Simulation summary

Q: What does DFT-r2SCAN give for LiYB4 [Cmmm]?
A: The unit cell volume is 244.8 Å³ and the number of atoms in the cell is 24.

Task: estimate the DFT-r2SCAN result for gallium phosphide [P4_2/mnm].
Answer: conventional cell volume 170.9 Å³ and number of formula units Z 4

Task: estimate the DFT-PBEsol result for cesium nitrate-I [Pa-3].
Answer: unit cell volume (40 atoms) 721.2 Å³

Q: What does vdW-DF-cx give for InSnSb [F-43m]?
A: The conventional cell volume is 375.0 Å³ and the number of formula units Z is 4.